DFT results

Ba5SrMg2Si4O16 (P2/c), (001) surface, another cut
functional: r2SCAN
remark: may be polar
surface energy: 1.87 J/m2

In2Al3PAs4 (R3m)
functional: revM11
calculated widest gap near the Fermi level: 5.820 eV
calculated gap between filled and empty levels: 5.820 eV

monoclinic Tl3ScPu2Te6 (C2/m, No. 12)
functional: r²SCAN+rVV10 shifted to the HSE06 gap
calculated onset above band gap: 0.33 eV
onset of direct absorption at 10 per μm: 2.40 eV
direct absorption at 589 nm: 6.9 per μm
efficiency of an ideal solar cell 0.5 μm thick by direct absorption: 24.0 %

monoclinic La2FeCoGe2C (Cm, No. 8)
functional: r2SCAN
band centre from the Fermi level (filled shells, Co 3d): -2.40 eV
electrons per atom (filled shells, Ge 4s): 1.4
band centre from the Fermi level (filled shells, Ge 4s): -8.76 eV
electrons per atom (filled shells, Ge 4p): 3.0
band centre from the Fermi level (filled shells, Ge 4p): -2.66 eV
electrons per atom (filled shells, C 2p): 3.2

tetragonal Ba2AuZn3Ge4 (P-4m2, No. 115)
functional: r2SCAN
electrons per atom (filled shells, Ge 4s): 1.7
band centre from the Fermi level (filled shells, Ge 4s): -8.28 eV
electrons per atom (filled shells, Ge 4p): 3.6
band centre from the Fermi level (filled shells, Ge 4p): -2.60 eV

orthorhombic BaCaMgSb2 (Cmc21, No. 36), at 300 K
functional: r²SCAN+rVV10
lattice thermal conductivity within one 100 nm grain (a): 2.0 W/(m K)
lattice thermal conductivity within one 100 nm grain (b): 1.4 W/(m K)
lattice thermal conductivity within one 100 nm grain (c): 1.2 W/(m K)

tetragonal Y2Pt9Sn (P4/mmm, No. 123)
functional: r2SCAN
bulk modulus: 197 GPa

tetragonal cesium tetraphenylborate (C24H20BCs) (I-42m, No. 121)
functional: r²SCAN+rVV10
electron mass (in the ab plane): 4.7 m_e
electron mass (along c): 2.5 m_e

tetragonal MgZr2Rh (P4mm, No. 99), at 3 GPa
functional: HISS
volume: 19.0 Å³/atom

cubic ZrC(100) deposited on hexagonal Ti2AlC(0001)
functional: r²SCAN+rVV10
work of separation: 3.43 J/m²
shortest distance across: 2.22 Å
contact potential: -0.570 eV

tetragonal ordered Ba2Ga3Al4Si0.5Ge0.5 (I-42m, No. 121)
functional: MACE-MPA-0 (machine-learned potential)
bulk modulus: 52 GPa

hexagonal SnNbS2 (P63/mmc, No. 194), (10-11) facet, terminated by a half layer of Sn, with S beneath
functional: r2SCAN
outer atoms move out from slab middle (Sn): -0.43 Å

LaSbTe (Pnma)
functional: r²SCAN+rVV10 shifted to the HSE06 gap
calculated onset above band gap: 0.44 eV
onset of direct absorption at 10 per μm: 1.28 eV
direct absorption at 589 nm: 28 per μm
efficiency of an ideal solar cell 0.5 μm thick by direct absorption: 8.5 %

trigonal KCu3S2 (P-3m1, No. 164)
functional: PBEsol
static dielectric constant: 8.3

monoclinic InAl2Sb3 (Cc, No. 9), vacant indium site (VIn), in the growth that favours it most
functional: r²SCAN+rVV10 with HSE06 band edges
formation energy with Fermi level at valence band top (charge +1): 2.10 eV
formation energy with Fermi level at valence band top (charge 0): 2.73 eV
formation energy with Fermi level at valence band top (charge -2): 3.60 eV
formation energy with Fermi level at valence band top (charge -3): 4.40 eV

hexagonal Ta2GaC(0001) deposited on hexagonal TiB2(10-11), coincidence cell 3
functional: r²SCAN+rVV10
work of separation: 4.92 J/m²
shortest distance across: 2.19 Å
contact potential: 0.422 eV

monoclinic BaFe2TiO6 (Cm, No. 8)
functional: r²SCAN+U
volume: 11.9 Å³/atom

orthorhombic Ba3SnO (Imma, No. 74), 119Sn nuclear gamma resonance (NGR) spectrum
functional: r²SCAN+rVV10
isomer shift against CaSnO3 or SnO2 (Sn): 1.83 mm/s
quadrupole splitting (Sn): -0.01 mm/s
field gradient Vzz (Sn): 0.135 ×10²¹ V/m²
field gradient's asymmetry (Sn): 0.93

TlPbIrO4 (Imma)
functional: r2SCAN
sunlight absorbed by an opaque piece: 64 %
daylight through a 10 nm film: 72 %
width of hyperbolic range: 0.03 eV
mean interband ε2 from 800 to 2500 nm: 18

Ge5TeSe4 (C2/m)
functional: r2SCAN
volume: 23.1 Å³/atom

tetragonal ordered CaHg0.5Cd0.5Se2 (I-42m, No. 121)
functional: HSE06
calculated band gap: 2.09 eV

cubic Rb3P6N11 (P4132, No. 213)
functional: r2SCAN
mean linear thermal expansion (1000 K): 8.1 ppm/K
mean linear thermal expansion (1300 K): 8.2 ppm/K

trigonal ScCrTeO6 (P-31c, No. 163)
functional: r²SCAN+U
net magnetic moment: 0.00 μB/atom

SrV2O5 (Pmmn), (021) surface
functional: r2SCAN
surface energy: 0.85 J/m2

tetragonal Y2ScGa9 (P4/mmm, No. 123)
functional: r2SCAN
bulk modulus: 75 GPa

Ba2Sr4Hf3O10S2 (I4/mmm)
functional: r2SCAN
calculated least direct gap: 3.27 eV

BaY2S4 (Pnma), electrons
functional: HSE06+SOC
Seebeck coefficient at 900 K (doping 1e+18 per cm³): -566 μV/K
Seebeck coefficient at 900 K (doping 1e+19 per cm³): -368 μV/K
Seebeck coefficient at 900 K (doping 1e+20 per cm³): -180 μV/K

tetragonal calcium selenogallate (CaGa2Se4) (I422, No. 97), gallium antisite on the selenium site (GaSe)
functional: r²SCAN+rVV10 with HSE06 band edges
remark: further charges may be stable
emission width at 300 K (hole capture at charge 0): 0.47 eV

orthorhombic LiHgPu2O8 (Cmmm, No. 65)
functional: r2SCAN
electron density of states mass: 2.7 m_e
effective density of conduction states at 300 K: 1.1e+20 per cm³
distance to the next conduction band of its spin: 0.51 eV
distance to the conduction bottom of the other spin: 0.65 eV
hole mass: 0.66 m_e
hole density of states mass: 3.1 m_e

tetragonal Y2LuGaN (P4/mmm, No. 123)
functional: HSE06
density of states within about 0.2 eV of the Fermi level: 0.329 states/eV per atom

primitive tetragonal HoRh4B4
functional: r2SCAN
permittivity at 633 nm (ε2): 20

Se_Si at the ScSi(010)/Si(001) interface, 1.69×10¹⁴ per cm²
functional: HSE06
remark: a lone dopant may differ; an idealized interface; the same calculation in r2SCAN failed its lab check
partition energy (inside ScSi less inside Si): -2.20 eV